Computed values

Within vdW-DF-cx, WRh3 (space group Pm-3m) is found to have a unit cell volume of 56.32 Å³ and a number of atoms in the cell of 4.